{"compound": "NaAgS", "space_group": "F-43m", "method": "mBEEF", "volume of the unit cell (12 atoms) [Å³]": 249.9}
{"compound": "Zn2Hf3Ta2O13", "space_group": "P1", "method": "DFT-HSE06", "unit cell volume [Å³]": 218.6, "number of formula units Z": 1}
{"compound": "TaMo2N3", "space_group": "P6_3/mmc", "method": "PBE+SOC", "volume of the conventional unit cell [Å³]": 124.2, "number of atoms in the cell": 12}
{"compound": "LuNi4As2", "space_group": "P42/mnm", "method": "DFT-r2SCAN", "volume of the unit cell [Å³]": 189.4, "number of formula units Z": 2}
{"compound": "Heusler LiAg2In", "method": "HISS", "unit cell volume (16 atoms) [Å³]": 287.7, "volume per atom [Å³]": 17.98}
{"compound": "TaNi4Zn", "space_group": "F-43m", "method": "MACE-MPA-0 (machine-learned potential)", "unit cell volume [Å³]": 295.9, "number of atoms in the cell": 24}
{"compound": "Pb2RuTaO6", "space_group": "P4/mmm", "method": "DFT-PBEsol", "cell volume V (10 atoms) [Å³]": 127.3}
{"compound": "B4C", "space_group": "Cm", "method": "optB88-vdW", "volume of the conventional unit cell (Z = 6) [Å³]": 218.1}
{"compound": "Gd2Fe3Ni7", "space_group": "R3m", "method": "DFT-r2SCAN", "cell volume V (hexagonal axes) [Å³]": 492.8, "number of atoms in the cell": 36}
{"compound": "BeInGaSe4", "space_group": "I-4", "method": "DFT-r2SCAN", "volume of the unit cell [Å³]": 337.3, "number of formula units Z": 2}
{"compound": "Ag2GeS3", "space_group": "Cmc2_1", "method": "DFT-PBE", "unit cell volume [Å³]": 553.0, "number of atoms in the cell": 24}
{"compound": "K12Au5Bi", "space_group": "Immm", "method": "DFT-r2SCAN", "cell volume V [Å³]": 1431, "number of formula units Z": 2}
{"compound": "Hf2NbMoC4", "space_group": "R3m", "method": "DFT-PBEsol", "unit cell volume (hexagonal axes) [Å³]": 272.2, "number of formula units Z": 3}
{"compound": "Ba3PSb", "space_group": "Pmm2", "method": "PET-OMAD-S (machine-learned potential)", "cell volume [Å³]": 230.9, "number of atoms in the cell": 5}
{"compound": "Sr2Mg(BO3)2", "space_group": "C2/m", "method": "HSE06+D3", "unit-cell volume (Z = 2) [Å³]": 241.8, "volume per atom [Å³]": 10.99}
{"compound": "Ba2LaN2", "space_group": "C2/m", "method": "r2SCAN+D3(BJ)", "conventional cell volume [Å³]": 270.8, "number of formula units Z": 2}